r2SCAN run on Rh2BiTe (P-6m2), (10-10) facet (remark: on the Bi side of (10−10), next to Rh) finished: energy of H2's fragments side by side in r2SCAN = -0.04 eV